Computed values

Task: estimate the DFT-PBEsol result for Sr2Li2SSeF2 [P4mm].
Answer: electron effective mass 0.50 electron masses

Q: What does MVS give for hexagonal delafossite YCuO₂ (-1.2% (101̄0) biaxial strain)?
A: The electron effective mass is 0.78 electron masses.